First-principles data

When S1 Te2 (C2) is calculated with derived from diffusion Monte Carlo on cohesion (with LDA's fixed nodes, against r2SCAN+rVV10), the reduction in cohesive energy by diffusion Monte Carlo is 0.25 eV per atom.
We ran derived from diffusion Monte Carlo on cohesion (with LDA's fixed nodes, against r2SCAN+rVV10) on S1 Se2 (C2) and found that its reduction in cohesive energy by diffusion Monte Carlo is 0.27 eV per atom.